Simulation summary

Q: What does DFT (r2SCAN) give for LaY₂Ru in Cmcm?
A: The net magnetization is 0.1 μ_B/atom.

Q: What does r2SCAN+rVV10 give for RuSF₂ in R3̄m?
A: The net magnetization is 0.0 μ_B/atom.

Q: What does mTASK give for MnCuZn6 in P4/mmm (+2% biaxial strain in the (001) plane, other dimensions held)?
A: The net magnetization is 0.5 μ_B/atom.

Task: estimate the PBEsol+SOC result for IrMn in P4/mmm (+1% biaxial strain parallel to (001)).
Answer: net magnetization 0.0 μ_B/atom

Q: What does DFT (PBEsol) give for the Ti₄Co₅Ag (101) surface in P4/mmm (d_slab = 11.7 Å)?
A: The net magnetization is 0.1 μ_B/atom.

Q: What does hybrid DFT (HSE06) give for ScAlO3 in P63cm?
A: The net magnetization is 0.0 μ_B/atom.

Task: estimate the r2SCAN+rVV10 result for CsTlNbCl₆ in C2/c.
Answer: net magnetization 0.1 μ_B/atom

Task: estimate the r2SCAN+rVV10 result for CrGeON in P4/nmm.
Answer: net magnetization 0.0 μ_B/atom